When the (110) face of NaFeGe2O6 (space group C2/c, No. 15) (13.1-Å-thick slab) is calculated with HISS (remark: not the ground state), the calculated band gap is 4.78 eV.
When Ba2TiSnO6 (space group Amm2, No. 38) is calculated with AM05, the calculated band gap is 2.03 eV.
We ran DFT-HSE06 on LaTaAsO (space group P4/nmm) and found that its calculated band gap is 0.00 eV.
We ran DFT-HSE06 on La5V3O7S6 (space group Pmmn) and found that its calculated band gap is 0.00 eV.